Computed values

CuAu-I ordered In0.5Ga0.5As, complex formed by tellurium replacing arsenic and silicon replacing indium, an ordered alloy by DFT-r2SCAN → ΔE relative to the closest pair (lowest found, q = +2, d = 4.8 Å) -0.19 eV, ΔE relative to the closest pair (lowest found, q = +2, d = 4.91 Å) -0.20 eV
ZnO, complex formed by indium replacing zinc and silver replacing zinc by DFT-r2SCAN → ΔE relative to the closest pair (lowest found, q = 0, d = 4.56 Å) 0.15 eV
monoclinic HfO2 (No. 14), complex formed by niobium replacing hafnium and barium replacing hafnium by DFT-r2SCAN → ΔE relative to the closest pair (lowest found, q = -1, d = 4.54 Å) 0.46 eV